Within r2SCAN+rVV10 with HSE06 band edges, orthorhombic osmium diphosphide (010) on top of cubic silicon (100), fit 3 is found to have a ΔE_v (OsP2 relative to Si) of -1.07 eV and a ΔE_c (OsP2 relative to Si) of -0.806 eV.
Within r2SCAN+rVV10 with HSE06 band edges, hexagonal gallium nitride (0001)A on top of orthorhombic SrN6 (001) is found to have a ΔE_v (GaN relative to SrN6) of 0.572 eV and a ΔE_c (GaN relative to SrN6) of -1.14 eV.
thortveitite-type indium disilicate (110) on top of tetragonal thulium oxyiodide (001) was studied in r2SCAN+rVV10 with HSE06 band edges (remark: 4f levels left out), where its ΔE_v (In2Si2O7 relative to TmOI) equals -2.21 eV and its ΔE_c (In2Si2O7 relative to TmOI) equals -1.45 eV.
Within r2SCAN+rVV10, cubic zinc selenide (110) on top of tetragonal AlInP2 (100) [zincblende (110)], fit 3 (remark: this method missed its lab check) is found to have a ΔE_v (ZnSe relative to AlInP2) of -0.37 eV and a ΔE_c (ZnSe relative to AlInP2) of -0.40 eV.
α-Li3N (10-10) on top of orthorhombic potassium trisulfide (010) was studied in r2SCAN+rVV10 with HSE06 band edges, where its ΔE_v (Li3N relative to K2S3) equals 1.54 eV and its ΔE_c (Li3N relative to K2S3) equals 1.18 eV.
Within r2SCAN+rVV10, F-43m CdTe(100) on P-4m2 InGaSb2(001) [zincblende (100)], fit 4 (remark: not checked against measurements) is found to have a ΔE_v (CdTe relative to InGaSb2) of -0.57 eV and a ΔE_c (CdTe relative to InGaSb2) of 0.50 eV.
As measured, the interface of SiO2 with ZnS has a valence band offset of 2.8 eV (ZnS's edge is the higher, (111) face). cubic zinc sulfide (100) on top of silica (100) [I-42d], fit 3 was studied in r2SCAN+rVV10 with HSE06 band edges, where its ΔE_v (ZnS relative to SiO2) equals 2.42 eV and its ΔE_c (ZnS relative to SiO2) equals -2.00 eV.
tetragonal neodymium oxytelluride (101) on top of orthorhombic red lead (110) was studied in r2SCAN+rVV10 with HSE06 band edges (remark: 4f levels left out), where its ΔE_v (Nd2O2Te relative to Pb3O4) equals 1.48 eV and its ΔE_c (Nd2O2Te relative to Pb3O4) equals 1.91 eV.
tetragonal tin dioxide (100) on top of tetragonal Si3Ge (110) [diamond structure (100)] was studied in r2SCAN+rVV10 with HSE06 band edges, where its ΔE_v (SnO2 relative to Si3Ge) equals -3.08 eV and its ΔE_c (SnO2 relative to Si3Ge) equals -1.05 eV.
Within r2SCAN+rVV10 with HSE06 band edges, tetragonal copper zinc germanium selenide (101) on top of hexagonal tungsten disulfide (0001) is found to have a ΔE_v (Cu2ZnGeSe4 relative to WS2) of -0.28 eV and a ΔE_c (Cu2ZnGeSe4 relative to WS2) of -0.99 eV.
Within r2SCAN+rVV10 with HSE06 band edges, R-3c Al2O3(01-12) on Pnma TcP3(100) is found to have a ΔE_v (Al2O3 relative to TcP3) of -4.04 eV and a ΔE_c (Al2O3 relative to TcP3) of 3.20 eV.
zinc-blende zinc telluride (100) on top of tetragonal potassium uranate (001) was studied in r2SCAN+rVV10 with HSE06 band edges, where its ΔE_v (ZnTe relative to K2UO4) equals 2.17 eV and its ΔE_c (ZnTe relative to K2UO4) equals 0.92 eV.
PbFCl-type barium hydride bromide (001) on top of tetragonal InGaAs2 (100) [zincblende (110)] was studied in r2SCAN+rVV10 with HSE06 band edges, where its ΔE_v (BaHBr relative to InGaAs2) equals -1.44 eV and its ΔE_c (BaHBr relative to InGaAs2) equals 2.08 eV.
cubic sodium bromide (100) on top of rhombohedral RbDyO2 (0001) was studied in r2SCAN+rVV10 with HSE06 band edges (remark: 4f levels left out), where its ΔE_v (NaBr relative to RbDyO2) equals -4.38 eV and its ΔE_c (NaBr relative to RbDyO2) equals -4.08 eV.
orthorhombic sodium pentasulfide (011) on top of α-CdP2 (100) was studied in r2SCAN+rVV10 with HSE06 band edges, where its ΔE_v (Na2S5 relative to CdP2) equals -1.32 eV and its ΔE_c (Na2S5 relative to CdP2) equals -0.654 eV.
Within r2SCAN+rVV10 with HSE06 band edges, F-43m BP(110) on R-3c GaBO3(10-11) is found to have a ΔE_v (BP relative to GaBO3) of 3.60 eV and a ΔE_c (BP relative to GaBO3) of -0.75 eV.
Ibam SiSe2(010) on I-42d AgInS2(110) was studied in r2SCAN+rVV10 with HSE06 band edges, where its ΔE_v (SiSe2 relative to AgInS2) equals -0.329 eV and its ΔE_c (SiSe2 relative to AgInS2) equals 0.874 eV.
Within r2SCAN+rVV10 with HSE06 band edges, F-43m HfPdSn(100) on F-43m ZnTe(100), fit 2 is found to have a ΔE_v (HfPdSn relative to ZnTe) of 0.926 eV and a ΔE_c (HfPdSn relative to ZnTe) of -0.527 eV.
tetragonal InGaSb2 (100) [zincblende (110)] on top of fluorite calcium fluoride (110) was studied in r2SCAN+rVV10 with HSE06 band edges, where its ΔE_v (InGaSb2 relative to CaF2) equals 6.08 eV.
Within r2SCAN+rVV10 with HSE06 band edges, trigonal MgBe2N2 (10-11) on top of monoclinic gallium oxide (100) is found to have a ΔE_v (MgBe2N2 relative to Ga2O3) of 2.43 eV and a ΔE_c (MgBe2N2 relative to Ga2O3) of 3.69 eV.
Within r2SCAN+rVV10 with HSE06 band edges, rhombohedral aluminum fluoride (0001) on top of monoclinic yttrium orthosilicate (11-1) is found to have a ΔE_v (AlF3 relative to Y2SiO5) of -4.49 eV and a ΔE_c (AlF3 relative to Y2SiO5) of -0.30 eV.
orthorhombic yttrium orthoaluminate (001) on top of cubic gallium antimonide (110) was studied in r2SCAN+rVV10 with HSE06 band edges, where its ΔE_v (YAlO3 relative to GaSb) equals -3.53 eV and its ΔE_c (YAlO3 relative to GaSb) equals 3.21 eV.
monoclinic hafnium oxide (10-1) on top of monoclinic titanium trisulfide (001) was studied in r2SCAN+rVV10 with HSE06 band edges, where its ΔE_v (HfO2 relative to TiS3) equals -0.800 eV and its ΔE_c (HfO2 relative to TiS3) equals 3.78 eV.
Within r2SCAN+rVV10 with HSE06 band edges, cubic germanium (100) on top of cubic SiC2N4 (100), fit 2 is found to have a ΔE_v (Ge relative to SiC2N4) of 2.30 eV and a ΔE_c (Ge relative to SiC2N4) of -2.59 eV.
Within r2SCAN+rVV10 with HSE06 band edges, γ-Sr2GeSe4 (100) on top of orthorhombic tantalum(V) nitride (001), fit 2 is found to have a ΔE_v (Sr2GeSe4 relative to Ta3N5) of -0.371 eV and a ΔE_c (Sr2GeSe4 relative to Ta3N5) of 0.0271 eV.
Within r2SCAN+rVV10 with HSE06 band edges, F-43m GaAs(110) on Pnnm RuAs2(010) is found to have a ΔE_v (GaAs relative to RuAs2) of 0.73 eV and a ΔE_c (GaAs relative to RuAs2) of 1.04 eV.
Within r2SCAN+rVV10 with HSE06 band edges, cubic scandium fluoride (110) on top of trigonal silicon nitride (10-10) is found to have a ΔE_v (ScF3 relative to Si3N4) of -3.96 eV and a ΔE_c (ScF3 relative to Si3N4) of -1.31 eV.
Within r2SCAN+rVV10 with HSE06 band edges, cubic copper niobium selenide (110) on top of cubic cadmium sulfide (110) is found to have a ΔE_v (Cu3NbSe4 relative to CdS) of 1.22 eV and a ΔE_c (Cu3NbSe4 relative to CdS) of 1.26 eV.
P4/nmm BiOBr(001) on P4/nmm BiOCl(001) was studied in r2SCAN+rVV10 with HSE06 band edges, where its ΔE_v (BiOBr relative to BiOCl) equals 0.375 eV and its ΔE_c (BiOBr relative to BiOCl) equals -0.194 eV.
Within r2SCAN+rVV10 with HSE06 band edges, orthorhombic LiC (101) on top of cubic gallium arsenide (110) is found to have a ΔE_v (LiC relative to GaAs) of -2.38 eV and a ΔE_c (LiC relative to GaAs) of 0.96 eV.
Within r2SCAN+rVV10 with HSE06 band edges, rock-salt potassium iodide (110) on top of hexagonal potassium phosphide (0001) is found to have a ΔE_v (KI relative to K3P) of -3.44 eV and a ΔE_c (KI relative to K3P) of 0.400 eV.
Within r2SCAN+rVV10 with HSE06 band edges, orthorhombic Ba2ZnAs2 (110) on top of cubic rubidium telluride (110) is found to have a ΔE_v (Ba2ZnAs2 relative to Rb2Te) of 1.35 eV and a ΔE_c (Ba2ZnAs2 relative to Rb2Te) of -0.0542 eV.